Calculations on YNi₆Zn₆ in Immm with r2SCAN meta-GGA yield an Y 4d partial density of states at the Fermi level per eV per Y atom of 0.71, a Ni 3d partial density of states at the Fermi level per eV per Ni atom of 0.52 and a Zn 3d partial density of states at the Fermi level per eV per Zn atom of 0.012.